Within r2SCAN+rVV10, tetragonal CdBe4Te5 (I-4m2) (temperature: 300) is found to have a lattice thermal conductivity along c at 300 K by the Boltzmann equation in r2SCAN of 5.25 W/(m K).

Within r2SCAN+D4, trigonal Ge5Si7As2 (P3m1) (temperature: 300) is found to have a lattice thermal conductivity along c at 300 K by the Boltzmann equation in r2SCAN of 3.75 W/(m K).

cubic Si31C33 (P-43m) (temperature: 300) was studied in r2SCAN, where its lattice thermal conductivity along c at 300 K by the Boltzmann equation in r2SCAN equals 267.16 W/(m K).

ZnIr2Se4 (Fd-3m) (temperature: 300) was studied in r2SCAN, where its lattice thermal conductivity along c at 300 K by the Boltzmann equation in r2SCAN equals 17.03 W/(m K).

Within r2SCAN, Ca6Sn2NF (Fm-3m) (temperature: 300, grain: 20) is found to have a lattice thermal conductivity along c at 300 K by the Boltzmann equation in r2SCAN of 3.48 W/(m K).

trigonal ZrSe2 (P-3m1) (temperature: 300) was studied in r2SCAN+rVV10, where its lattice thermal conductivity along c at 300 K by the Boltzmann equation in r2SCAN equals 2.22 W/(m K).

rhombohedral Cs8AuTl3In8 (R-3c) (temperature: 300) was studied in r2SCAN, where its lattice thermal conductivity along c at 300 K by the Boltzmann equation in r2SCAN equals 0.17 W/(m K).

Within r2SCAN, monoclinic ZrMo2N4 (Cc) (temperature: 300) is found to have a lattice thermal conductivity along c at 300 K by the Boltzmann equation in r2SCAN of 25.16 W/(m K).

monoclinic Ca2TiSnO6 (P2_1/c) (temperature: 300) was studied in r2SCAN, where its lattice thermal conductivity along c at 300 K by the Boltzmann equation in r2SCAN equals 6.06 W/(m K).

triclinic La3CI6 (P-1) (temperature: 300) was studied in r2SCAN, where its lattice thermal conductivity along c at 300 K by the Boltzmann equation in r2SCAN equals 0.33 W/(m K).

trigonal CaHfTeO6 (P312) (temperature: 300) was studied in r2SCAN, where its lattice thermal conductivity along c at 300 K by the Boltzmann equation in r2SCAN equals 3.36 W/(m K).